Computed values

Calculations on GeV2O6 [P4_2/mnm] (temperature: 300) with r2SCAN+U yield a Γ_4ph/Γ_total of heat-carrying phonons at 300 K (r2SCAN+U, BTE) of 7.0 % and a Λ50 (r2SCAN+U phonon BTE, 300 K) of 30.9 nm.